| compound | symmetry | case | method | remark | result |
|---|---|---|---|---|---|
| GdCoB2 | Cc | - | DFT (PBEsol) | - | ΔEf -0.3 eV per atom |
| 2H-Ge | - | +4.5% [0001]/[11-20] shear strain | B1WC | doubtful: the run may have ended in a false, metastable or unconverged electronic or spin state | computed direct band gap 0.167 eV |
| C26H26Cd2N4O10 | P-1 | - | r2SCAN+rVV10 | - | elastic constant C11 29.7 GPa; elastic constant C12 11.6 GPa; elastic constant C13 17.4 GPa; elastic constant C22 19.1 GPa; elastic constant C23 14.5 GPa; elastic constant C33 48.3 GPa |
| Mg2MoCo5B2 | P4/mbm | - | r2SCAN meta-GGA | - | N(EF) 0.35 per eV per atom |